Calculated properties

| Formula | Symmetry | Case | Theory | Remark | Result |
|---|---|---|---|---|---|
| Al<sub>2</sub>CTe | P-4m2 | - | mBEEF | - | near-Fermi-level density of states (DOS, window half-width ≈ 0.2 eV) 0.158 states/eV per atom; average Fermi velocity 3.442 10⁵ m/s |
| Pt<sub>3</sub>Sc<sub>3</sub>Zn | Cmcm | - | r2SCAN | - | unscreened plasma frequency 3.40 eV; root mean square (RMS) electron velocity on the Fermi surface 3.53 ×10⁵ m/s; resistivity–mean free path product (ρλ) 17.0 ×10⁻¹⁶ Ω m²; minimum plasma frequency 1.93 eV; maximum plasma frequency 5.18 eV; ρλ product along the best axis 8.20 ×10⁻¹⁶ Ω m² |
| cubic TaC(100) on top of rhombohedral InGaZnO<sub>4</sub>(11-20) | - | - | r²SCAN+rVV10 | this method failed a lab check: work of separation | ideal work of separation 1.81 J/m^2 |
| NiS2O6F2 | P-3 | - | r²SCAN+U+rVV10 | - | V<sub>zz</sub>(Ni) -0.28 ×10²¹ V/m²; η of the EFG at Ni 0.00; Ni quadrupolar coupling magnitude 1.09 MHz; highest Ni NQR frequency 0.545 MHz; V<sub>zz</sub>(S) 7.79 ×10²¹ V/m²; η of the EFG at S 0.00 |
| rhombohedral KPb2InBr6 (potassium lead indium bromide) | R3, rhombohedral | - | r²SCAN+rVV10 shifted to the HSE06 gap | - | long-wavelength refractive index 2.10; high-frequency dielectric constant 4.39; index of refraction at 589 nm 2.22; birefringence Δn at long wavelengths 0.047; refractive-index anisotropy at 589 nm 0.055; Abbe value 11 |
| half-Heusler GePtTi | F-43m | +3% biaxial strain in the (110) plane | r2SCAN | - | static relative permittivity 23.9 |
| Co<sub>6</sub>NbSc<sub>4</sub>Ta | I4/mmm | - | HSE12s | - | near-Fermi-level density of states (DOS, window half-width ≈ 0.4 eV) 0.440 states/eV per atom; spin polarization around the Fermi energy 20.33 %; maximum atom-resolved spin moment 1.876 Bohr magnetons |
| Al<sub>5</sub>As<sub>6</sub>Ga | P-4m2 | - | r2SCAN | - | average volume per atom 22.8 Å^3/atom |
| Au<sub>3</sub>Ge<sub>4</sub>RhSr<sub>2</sub> | P-4m2 | - | r2SCAN | - | real relative permittivity (n² − k²) at 633 nm -7.6; imaginary part of the dielectric constant at a wavelength of 633 nm 11 |
| triclinic perovskite BiNiO<sub>3</sub> | - | - | r²SCAN+U | - | percentage change in lattice constant a for a volume change of 1% 0.31; percent change in lattice parameter b per 1% change in volume 0.22; axial strain ε<sub>c</sub> (%) at a volume strain of 1% 0.48 |
| ClH<sub>2</sub>O<sub>6</sub>RbSe<sub>2</sub>Zn | P2/c | F at the O position (F<sub>O</sub>), site 4g at 0.03 0.22 0.93, in the growth that favours it most | r²SCAN with HSE06 band edges | - | ΔH<sub>f</sub> (E<sub>F</sub> = E<sub>VBM</sub> + E<sub>g</sub>/2) 1.19 eV |
| Ba<sub>2</sub>CuO<sub>6</sub>U | I4/m | - | r2SCAN | - | Cu-projected spin moment magnitude from a calculation with spin-orbit coupling 0.64 Bohr magnetons |